Computed values

formula  space group  method  result
Co₅Cr₂Ni  I4/mmm  DFT (r2SCAN)  unit cell volume (Z = 2) 182.1 Å³; volume per atom 11.38 Å³
AgNi₂SbTe₂  P6₃/mmc  DFT (r2SCAN)  unit cell volume 243.7 Å³; number of atoms in the cell 12; volume per atom 20.31 Å³
Ir₃Mn₂  I4/mmm  DFT (r2SCAN)  unit cell volume (10 atoms) 137.2 Å³; volume per atom 13.72 Å³
Bi2ZnPdO6  P21/c  DFT (PBEsol)  unit cell volume 245.6 Å³; number of formula units Z 2
Ba₃CdGa  Cmcm  r2SCAN+rVV10  unit cell volume (Z = 4) 852.2 Å³
tetragonal AIS  -  PET-OMat-S (machine-learned potential)  unit cell volume 403.6 Å³; number of formula units Z 4
AlFH₄Rb₂  P4/mmm  DFT (r2SCAN)  unit cell volume 141.6 Å³; number of formula units Z 1
Fe₆Hf₂Ta₅  R-3m  DFT (r2SCAN)  unit cell volume (hexagonal axes) 594.0 Å³; number of formula units Z 3
Al₅As₄Sb  I-4  PET-OMAD-S (machine-learned potential)  unit cell volume 480.4 Å³; number of formula units Z 2
CsS₄TlW  P2₁/m  r2SCAN+rVV10  unit cell volume (14 atoms) 423.5 Å³; volume per atom 30.25 Å³
Cu₂Mg₃Sr₆Zn  Cmmm  PET-MAD-S 1.6 (machine-learned potential)  unit cell volume 767.0 Å³; number of atoms in the cell 24; volume per atom 31.96 Å³
As₂FRbW  P4/mmm  DFT (r2SCAN)  unit cell volume (5 atoms) 108.0 Å³